Computed values

orthorhombic Cs₂HgSn₃S₈ (space group P2₁2₁2₁) was studied in PBEsol, where its unit cell volume equals 1700 Å³, its number of formula units Z equals 4 and its volume per atom equals 30.36 Å³.

Within rev-vdW-DF2, trigonal Pb₂Si₃C₃Sn₂ (space group P3m1) is found to have a cell volume (Z = 1) of 187.7 Å³ and a volume per atom of 18.77 Å³.

C54 titanium disilicide was studied in rev-vdW-DF2, where its volume of the unit cell equals 338.4 Å³, its number of atoms in the cell equals 24 and its volume per atom equals 14.10 Å³.

Within EAM (force field), Ta4MoWCo2 (space group P4/mmm) is found to have a conventional cell volume of 127.2 Å³, a number of formula units Z of 1 and a volume per atom of 15.90 Å³.